Calculated properties

Within r2SCAN, Fe₄ScSb₁₂ (Im3̄) is found to have a bulk modulus of 74 GPa.
cubic Zr2C (Fd-3m) was studied in r2SCAN, where its bulk modulus equals 133 GPa.
BiZr₅ (Cmmm) was studied in r2SCAN, where its bulk modulus equals 94 GPa.
Within r2SCAN, Re₃P₄ (C2/m) is found to have a bulk modulus of 194 GPa.
AlGaBa₃Si₂ (Imm2) was studied in r2SCAN, where its bulk modulus equals 38 GPa.
V₃YSr₈O₁₆ (I4/m) was studied in r2SCAN+U, where its bulk modulus equals 119 GPa.
PdCaO₃ (P6₃22) was studied in r2SCAN, where its bulk modulus equals 108 GPa.
Within PBEsol, ZnTiZr (P4/nmm) is found to have a bulk modulus of 112 GPa.
Within r2SCAN, β-ThSiO₄ is found to have a bulk modulus of 164 GPa.
Au₆AgCa₃Ge₄ (Imm2) was studied in r2SCAN, where its bulk modulus equals 88 GPa.
Within r2SCAN+rVV10, orthorhombic PdSe₂ is found to have a bulk modulus of 46 GPa.
Within r2SCAN, VAg₂SrS₄ (I222) is found to have a bulk modulus of 50 GPa.
Cs2W3O9(TeO3) (P63) was studied in B3LYP, Reuss's bound, as under hydrostatic pressure, where its bulk modulus equals 36 GPa.
Within r2SCAN+rVV10, InTe₂ (C2/m) is found to have a bulk modulus of 27 GPa.
Within r2SCAN, Ga₂InNi₃ (P3̄m1) is found to have a bulk modulus of 142 GPa.
Ag₃PdHf₂ (P4mm) was studied in r2SCAN, where its bulk modulus equals 142 GPa.
Within r2SCAN+rVV10, AuY₄Te₂Se (P2/m) is found to have a bulk modulus of 68 GPa.
Within PET-MAD-S 1.6 (machine-learned potential), CdZnSn (P63mc) is found to have a bulk modulus of 54 GPa.
C15H12F2O2 (P-1) was studied in r2SCAN+rVV10, where its bulk modulus equals 13 GPa.
GaPd₄La₂Si₃ (P4̄m2) was studied in r2SCAN, where its bulk modulus equals 125 GPa.
Within r2SCAN, CuBSe2 (Pna21) is found to have a bulk modulus of 96 GPa.
Within r2SCAN, La6RhIrPt2 (R3) is found to have a bulk modulus of 39 GPa.
C14 Fe₂Hf (P6₃/mmc) was studied in r2SCAN, where its bulk modulus equals 150 GPa.
B₁₀O₉N₄ (Amm2) was studied in r2SCAN, where its bulk modulus equals 47 GPa.